Calculated properties

| crystal | symmetry | theory | result |
|---|---|---|---|
| wolframite-type GaNbO₄ | - | HSE06 | volume of the unit cell (Z = 2) 126.8 Å³ |
| Ba₇SrZn₄S₁₂ | Pm | PBE | volume of the unit cell 648.6 Å³; number of formula units Z 1 |